Simulation summary

According to r2SCAN, B19 WIr (space group Pmma) has a unit-cell volume (4 atoms) of 59.48 Å³.
According to PBE, MnFe2Co2Ni7 (space group Pmmm) has a unit-cell volume of 134.2 Å³ and a number of atoms in the cell of 12.
According to PET-OMat-S (machine-learned potential), LaIn₂Ga₄ (space group Cmm2) has a unit-cell volume (Z = 4) of 652.0 Å³.
According to PBE, sodium selenate (space group Fddd) has a unit-cell volume of 819.8 Å³ and a number of atoms in the cell of 56.
According to r2SCAN+rVV10, AgSbTeSe (space group P3m1) has a unit-cell volume of 113.6 Å³ and a number of formula units Z of 1.
According to r2SCAN, CsNi₂Si₂ (space group I4/mmm) has a unit-cell volume of 222.5 Å³, a number of atoms in the cell of 10 and a volume per atom of 22.25 Å³.
According to r2SCAN, lithium tellurate (space group Cmcm) has a unit-cell volume of 331.5 Å³, a number of atoms in the cell of 28 and a volume per atom of 11.84 Å³.
According to MACE-MPA-0 (machine-learned potential), HgMg₂SSe₂ (space group Imm2) has a unit-cell volume (Z = 2) of 325.8 Å³.
According to PBEsol+U, ScZnGaO4 (space group R3m) has a unit-cell volume (hexagonal axes) of 232.9 Å³ and a number of atoms in the cell of 21.
According to r2SCAN, Ba₃MgSb₂O₉ (space group P-3m1) has a unit-cell volume of 204.9 Å³ and a number of formula units Z of 1.
At the PBEsol level, zinc-blende BeSe (space group F-43m) shows a unit-cell volume of 134.5 Å³ and a number of formula units Z of 4.
At the LDA level, RbLaO₂ (space group R-3m) shows a unit-cell volume (hexagonal axes) of 226.6 Å³, a number of atoms in the cell of 12 and a volume per atom of 18.89 Å³.
At the HSE06 level, Mn₃GeC (space group I4/mcm) (remark: doubtful) shows a unit-cell volume of 285.7 Å³ and a number of atoms in the cell of 20.
According to r2SCAN+U, KCuFe(PO₄)₂ (space group P2₁/c) has a unit-cell volume of 648.4 Å³ and a number of atoms in the cell of 52.
According to PBEsol, GaAlO₃ (space group R3) has a unit-cell volume (hexagonal axes) of 548.4 Å³ and a number of formula units Z of 12.
At the r2SCAN+rVV10 level, Ca2CdO3 (space group I4/mmm) shows a unit-cell volume of 160.2 Å³ and a number of atoms in the cell of 12.